Calculated properties

When SrCo₂Sn₈ [Cccm, #66] is calculated with r2SCAN meta-GGA, the cell volume V (Z = 8) is 2130 Å³.

When TaSi [P2₁3, #198] is calculated with HSE06 hybrid DFT, the cell volume V is 125.2 Å³ and the number of atoms in the cell is 8.

We ran PET-OMat-S (machine-learned potential) on Ta2NbP3 [P-6] and found that its cell volume V (6 atoms) is 108.3 Å³ and its volume per atom is 18.05 Å³.

When CaVSi₂O₆ [C2/c, #15] is calculated with r²SCAN+U+rVV10, the cell volume V (Z = 4) is 447.2 Å³.

When Ca₂Ni [I4/mcm, #140] is calculated with PET-OMat-S (machine-learned potential), the cell volume V is 308.9 Å³, the number of atoms in the cell is 12 and the volume per atom is 25.74 Å³.

When CaF₂ [P4₂/mnm, #136] is calculated with PET-MAD-S 1.6 (machine-learned potential), the cell volume V is 95.51 Å³, the number of atoms in the cell is 6 and the volume per atom is 15.92 Å³.

When Ba₃Er₂P₄S₁₆ [Pbcn, #60] is calculated with r2SCAN meta-GGA, the cell volume V (Z = 4) is 2513 Å³ and the volume per atom is 25.13 Å³.

We ran PET-OMat-S (machine-learned potential) on Ti₂VGe₆ [C222, #21] and found that its cell volume V is 282.5 Å³ and its number of formula units Z is 2.